DFT results

Lu3GaInN5 in Imm2 was studied in r2SCAN, where its unit cell volume equals 251.2 Å³, its number of formula units Z equals 2 and its volume per atom equals 12.56 Å³.